Simulation summary

With r2SCAN+U, we obtain for Mg2Mo3O8 (No. 186) an elastic constant (C11) of 359 GPa, an elastic constant (C12) of 134 GPa, an elastic constant (C13) of 104 GPa, an elastic constant (C33) of 245 GPa and an elastic constant (C44) of 60.6 GPa.